First-principles data

Task: estimate the SOGGA result for NiIr2W [P4/mmm, No. 123].
Answer: unit cell volume 53.92 Å³ and number of formula units Z 1

Q: What does r2SCAN+rVV10 give for barium orthotellurate [R-3, No. 148]?
A: The unit cell volume (hexagonal axes) is 1111 Å³ and the number of atoms in the cell is 60.

Q: What does HSE12s give for Al2AgNi [Fm-3m, No. 225]?
A: The unit cell volume (16 atoms) is 222.1 Å³.

Q: What does BEEF-vdW give for HfPtAu2 [P4/mmm]?
A: The unit cell volume (4 atoms) is 73.56 Å³.

Task: estimate the optB86b-vdW result for rock-salt potassium bromide.
Answer: unit cell volume (8 atoms) 282.2 Å³ and volume per atom 35.28 Å³

Task: estimate the DFT-r2SCAN result for Ta2Se3 [P2_1/m, No. 11].
Answer: unit cell volume 203.5 Å³ and number of formula units Z 2

Q: What does DFT-PBEsol give for zinc-blende tantalum carbide?
A: The unit cell volume is 110.2 Å³ and the number of formula units Z is 4.

Q: What does DFT-r2SCAN give for antiperovskite Mn3GaC [Pm-3m] (remark: doubtful)?
A: The unit cell volume is 62.66 Å³ and the number of formula units Z is 1.

Task: estimate the r2SCAN+D4 result for PoO2 [P-3m1].
Answer: unit cell volume 47.79 Å³ and number of atoms in the cell 3

Q: What does HSEsol give for Pt3W2ReHf6 [Cmmm, No. 65]?
A: The unit cell volume is 422.1 Å³, the number of formula units Z is 2 and the volume per atom is 17.59 Å³.

Task: estimate the SevenNet-l3i5 (machine-learned potential) result for MgHfO3 [R3c].
Answer: unit cell volume (hexagonal axes, Z = 6) 348.0 Å³

Task: estimate the r2SCAN+rVV10 result for TiTlLi3Se4 [Pnma, No. 62].
Answer: unit cell volume 925.6 Å³ and number of atoms in the cell 36

Task: estimate the DFT-PBEsol result for Nb2ZrHfN4 [Pmm2, No. 25].
Answer: unit cell volume 87.78 Å³, number of atoms in the cell 8 and volume per atom 10.97 Å³

Task: estimate the DFT-PBE result for TaNbC2 [P-3m1].
Answer: unit cell volume 47.44 Å³ and number of atoms in the cell 4

Q: What does DFT-r2SCAN give for Pt2SrPbO6 [P-6m2, No. 187]?
A: The unit cell volume (Z = 1) is 142.4 Å³ and the volume per atom is 14.24 Å³.

Q: What does r2SCAN+rVV10 give for barium cyanamide [C2/m, No. 12]?
A: The unit cell volume (8 atoms) is 159.6 Å³.

Q: What does HISS give for α-tungsten trioxide [P4/ncc, No. 130]?
A: The unit cell volume is 216.1 Å³ and the number of formula units Z is 4.

Q: What does DFT (LDA) give for B2 CuPd?
A: The unit cell volume is 25.27 Å³ and the number of atoms in the cell is 2.

Q: What does DFT-r2SCAN give for CsNi2As2 [C2/m]?
A: The unit cell volume (10 atoms) is 232.2 Å³.

Task: estimate the DFT-PBEsol result for Sn2Mg5 [C2/m, No. 12].
Answer: unit cell volume (Z = 2) 314.5 Å³

Q: What does PET-OMAD-S (machine-learned potential) give for ZnCdCs4Ge2 [C2/m, No. 12]?
A: The unit cell volume is 609.9 Å³ and the number of formula units Z is 2.

Q: What does DFT (LDA) give for Ga7NP6 [I-4m2, No. 119]?
A: The unit cell volume is 512.4 Å³, the number of formula units Z is 2 and the volume per atom is 18.30 Å³.

Task: estimate the DFT-r2SCAN result for SnTi2BaO6 [P4mm, No. 99].
Answer: unit cell volume (10 atoms) 139.3 Å³ and volume per atom 13.93 Å³

Q: What does MS-B86bl give for CuPt2Mo [P4/mmm, No. 123]?
A: The unit cell volume is 56.30 Å³ and the number of atoms in the cell is 4.

Q: What does DFT-r2SCAN give for Co3GeSi2 [Pmc2_1, No. 26]?
A: The unit cell volume (24 atoms) is 288.0 Å³.

Q: What does DFT-PBEsol give for MgAu2Gd [Fm-3m, No. 225]?
A: The unit cell volume (Z = 4) is 326.6 Å³.

Q: What does DFT-r2SCAN give for fluorite-type barium fluoride?
A: The unit cell volume is 241.3 Å³ and the number of formula units Z is 4.

Q: What does r2SCAN+U give for Mn2GeRuO6 [R-3, No. 148]?
A: The unit cell volume (hexagonal axes, Z = 6) is 642.6 Å³.

Q: What does DFT-r2SCAN give for CrAl3O6 [R3, No. 146]?
A: The unit cell volume (hexagonal axes) is 264.3 Å³ and the number of formula units Z is 3.

Task: estimate the PET-OMat-S (machine-learned potential) result for BeCd3Te4 [I-42m].
Answer: unit cell volume (16 atoms) 516.9 Å³

Q: What does DFT-PBEsol give for Mo2LuSi2 [I4/mmm, No. 139]?
A: The unit cell volume (Z = 2) is 167.4 Å³.

Task: estimate the DFT-r2SCAN result for PbGe3 [I-42d, No. 122].
Answer: unit cell volume (16 atoms) 431.5 Å³